{"formula": "KLi2As", "sg": "Pmmn", "case": "at 300 K", "xc": "r2SCAN meta-GGA", "frequency at 50% cumulative lattice thermal conductivity for 100 nm grains [cm^-1]": 65, "frequency at 90% cumulative lattice thermal conductivity for 100 nm grains [cm^-1]": 138}